Calculated properties

tetragonal Ba$_2$MgZn$_3$Si$_4$ (P$\bar{4}$m2)
functional: r2SCAN meta-GGA
unit cell volume: 213.5 Å³
number of formula units Z: 1
volume per atom: 21.35 Å³

tetragonal CuO (P4$_2$/mmc)
functional: PET-OMAD-S (machine-learned potential)
unit cell volume (4 atoms): 42.69 Å³